Compound  Space group  Functional  Energy of mixing ΔE_mix (reference states: CsBr and CsI, both in space group Pm-3m) [meV/atom]
ordered CsI0.5Br0.5  No. 123  DFT (PBE)  17.17